Calculated properties

GaCdNi (space group Amm2) was studied in PET-OMat-S (machine-learned potential), where its volume of the conventional unit cell equals 210.7 Å³ and its number of atoms in the cell equals 12.
Ga2AlInSe6 (space group Cm) was studied in PBEsol, where its volume of the conventional unit cell equals 465.2 Å³ and its number of atoms in the cell equals 20.
Within r²SCAN, Ga2NbTi3N2 (space group P3m1) is found to have a volume of the conventional unit cell of 105.4 Å³, a number of formula units Z of 1 and a volume per atom of 13.17 Å³.
Within MACE-MPA-0 (machine-learned potential), Ni6HfGe (space group P-6m2) is found to have a volume of the conventional unit cell of 97.69 Å³, a number of formula units Z of 1 and a volume per atom of 12.21 Å³.
Within N12, Sc2GaAl3N6 (space group P3m1) is found to have a volume of the conventional unit cell of 110.9 Å³ and a number of atoms in the cell of 12.
AlGa2N3 (space group P63mc) was studied in MACE-MPA-0 (machine-learned potential), where its volume of the conventional unit cell (Z = 2) equals 136.3 Å³ and its volume per atom equals 11.36 Å³.
Within PBE, L12 Ir3U is found to have a volume of the conventional unit cell (Z = 1) of 66.28 Å³.
Within revPBE, rock-salt PbSe (space group Fm-3m) is found to have a volume of the conventional unit cell (8 atoms) of 245.9 Å³ and a volume per atom of 30.74 Å³.
CsBrF (space group I4/mmm) was studied in r²SCAN, where its volume of the conventional unit cell (12 atoms) equals 370.3 Å³.
Within PBEsol, GaAl3Sb2As2 (space group Pmm2) is found to have a volume of the conventional unit cell (8 atoms) of 207.3 Å³.
Within r²SCAN, SrIn2P2 (space group P63/mmc) is found to have a volume of the conventional unit cell (10 atoms) of 264.0 Å³.
Within rev-vdW-DF2, BS (boron monosulfide) (space group R3m) is found to have a volume of the conventional unit cell (hexagonal axes) of 164.7 Å³, a number of formula units Z of 6 and a volume per atom of 13.73 Å³.
Within r²SCAN, Ta2MgS4 (space group Imm2) is found to have a volume of the conventional unit cell (14 atoms) of 256.6 Å³.
Within PBEsol, PtCoF6 (space group P-31c) is found to have a volume of the conventional unit cell of 187.8 Å³, a number of atoms in the cell of 16 and a volume per atom of 11.74 Å³.
Within optPBE-vdW, In3Hg3As2PSe3 (space group Cm) is found to have a volume of the conventional unit cell of 720.4 Å³, a number of formula units Z of 2 and a volume per atom of 30.02 Å³.
FeO (iron(II) oxide) (space group C2/c) was studied in r2SCAN+U, where its volume of the conventional unit cell (8 atoms) equals 82.40 Å³ and its volume per atom equals 10.30 Å³.
SnCo4Ti2Sc (space group I4/mmm) was studied in r²SCAN, where its volume of the conventional unit cell equals 227.8 Å³ and its number of atoms in the cell equals 16.
CdZn2O3 (space group R3m) was studied in r2SCAN+rVV10, where its volume of the conventional unit cell (hexagonal axes, Z = 3) equals 223.6 Å³.
Mo3UY23LaO48 (space group P1) was studied in r²SCAN, where its volume of the conventional unit cell (76 atoms) equals 1043 Å³.
Within r²SCAN, pyrite-type PtP2 (space group Pa-3) is found to have a volume of the conventional unit cell (Z = 4) of 187.3 Å³.
Pb4S2SeTe (space group P2/m) was studied in PET-MAD-S 1.6 (machine-learned potential), where its volume of the conventional unit cell equals 236.0 Å³ and its number of atoms in the cell equals 8.
Within HSE06, La2Au3AgAl4 (space group P-4m2) is found to have a volume of the conventional unit cell of 209.2 Å³, a number of formula units Z of 1 and a volume per atom of 20.92 Å³.
Within PBEsol, HgK2GeSe4 (space group I-42m) is found to have a volume of the conventional unit cell (16 atoms) of 432.9 Å³.
Within r2SCAN+rVV10, In2SbAs (space group P212121) is found to have a volume of the conventional unit cell of 527.2 Å³ and a number of formula units Z of 4.